First-principles data

Within DFT-LDA, TiNiSi (F-43m) (+2.4% uniaxial strain along [001]) (remark: doubtful) is found to have a CBM effective mass of 0.90 m0.
Within GGA-PBEsol, cubic CdF2 (lattice parameters set to CaF2 values) is found to have a CBM effective mass of 0.37 m0. In experiments on unstrained CdF2 (Fm-3m), the electron mass is 0.4 m_e.